Simulation summary

Compound	Space group	Case	Theory	Remark	Result
LiInNb3Cl9	P-1	-	r2SCAN	-	C$_{45}$ 3.5 GPa; C$_{46}$ -1.5 GPa; C$_{56}$ 0.0 GPa
CaNi2(VO)2(PO4)4	Pmc21	-	r2SCAN+U	-	E_above_hull 46 meV atom⁻¹; theoretical density 3.32 g/cc
Sb$_{3}$Te$_{2}$	R$\bar{3}$m	(01$\bar{1}$8) surface	r2SCAN+rVV10	-	surface formation energy 0.4 J m-2
monoclinic gallium oxide	-	-	rev-vdW-DF2	-	stiffness matrix element C33 313 GPa; stiffness matrix element C44 48.9 GPa; stiffness matrix element C66 89.8 GPa
Ca4Al6O12S	I-43m	at 600 K	r2SCAN	-	median velocity of the phonons responsible for heat conduction 3.0 km/s
F$_{6}$NaPuRb	P$\bar{3}$1c	-	r2SCAN	-	Pu local moment 3.50 μ_B
C11H9CdN7O4	P-1	-	r2SCAN+rVV10	-	electron DOS mass m$_{de}$ 6.8 m0; conduction-band effective DOS at room temperature 4.5e+20 cm⁻³; CB1–CB2 separation 0.01 eV; hole mass 13 m0; density-of-states mass m$_{d}$* for holes 11 m0; effective density of states at the valence band edge at room temperature 9.1e+20 cm⁻³
Ag$_{2}$Cr$_{2}$O$_{7}$ (silver dichromate)	P$\bar{1}$	-	r2SCAN	-	electron polaron coupling constant α 4.16; polaron binding energy E$_{pol}$ (electron) 111 meV; electron polaron effective mass 12 m0; Fröhlich α (holes) 3.10; hole polaron stabilization energy 82 meV; hole polaron effective mass 4.6 m0
F$_{6}$IrRb$_{2}$	P$\bar{3}$m1	-	HSE06	-	calculated VBM–CBM gap 2.1 eV
Al$_{2}$BeTe$_{4}$	I$\bar{4}$	-	PBEsol	-	frequency of the lowest Γ-point optical mode (negative values denote imaginary frequencies) 69.01 cm^-1; mean high-frequency relative permittivity 8.427; κ$_{l}$,avg (300 K) 6.867 W/mK; lattice thermal conductivity perpendicular to the c axis at room temperature 6.977 W/mK; lattice thermal conductivity in the c direction at room temperature 6.646 W/mK; directionally averaged lattice thermal conductivity at room temperature without isotope scattering 7.316 W/mK
BaGaSi	P$\bar{6}$m2	-	r2SCAN	-	incompressibility 54 GPa
O$_{2}$S$_{2}$Sb$_{3}$	C2/m	-	r2SCAN+rVV10	-	interlayer d-spacing of the bulk 5.71 Å; closest atomic contact between neighboring layers 3.33 Å
AsHK$_{2}$	Cmcm	-	r2SCAN+rVV10	-	E_above_hull 0.0 meV atom⁻¹; cohesive energy (E$_{coh}$) 2.29 eV atom⁻¹; theoretical density 2.08 g/cc
film of TaC on InP(001)	-	-	r2SCAN with HSE06 band edges	this method failed a lab check: a barrier's change between two contacts on one III–V crystal; this method failed a lab check: a barrier's change between two nitrides or other such compounds on Si or Ge	E$_{c}$ − E$_{F}$ at the interface 0.423 eV; E$_{F}$ − E$_{v}$ at the interface 0.913 eV
Li$_{4}$O$_{6}$TaV	C2	-	r2SCAN+U	-	size of the V NMR quadrupolar coupling C$_{Q}$ 9.63 MHz; highest-frequency V NQR line 2.06 MHz
Ca6TaSO7	F-43m	-	PBEsol	-	average volume per atom 15 Å3/atom
NiO$_{4}$Zn$_{2}$	Imma	-	r2SCAN+U	-	d$_{NN}$(Ni–O) 1.87 Å; d$_{NN}$(Zn–O) 1.93 Å
Ca$_{2}$O$_{6}$RhV	P2$_{1}$/c	-	r2SCANh	-	calculated VBM–CBM gap 1.4 eV
AlNbO$_{4}$ (aluminum niobate)	P2/c	-	PBEsol	doubtful	direction-averaged hole mass m$_{h}$ (harmonic mean) 2.068 m0
Ba$_{4}$MgN$_{6}$Si$_{2}$	Fddd	evaluated at temperature T = 300 K	r2SCAN	-	median group speed of heat-carrying modes in the direction of best heat conduction 3.2 km/s; median lifetime of heat-carrying phonons along the direction of highest thermal conductivity 1.0 ps
GaNbZr	I4/mmm	-	HSE06	-	average volume per atom 19 Å3/atom
GdPt$_{2}$Si$_{2}$	P4/nmm	-	r2SCAN	-	net magnetization 0.0 μ_B/atom
FeHfZn$_{2}$	Cmcm	-	r2SCAN	-	magnetization 0.37 T; spin polarization at E$_{F}$ 5 %
AlPSeZn	R3m	V$_{P}$, growth conditions giving the lowest defect formation energy	r2SCAN with HSE06 band edges	further charges may be stable	charge-state -3 formation energy (E$_{F}$ at the VB maximum) 9.69 eV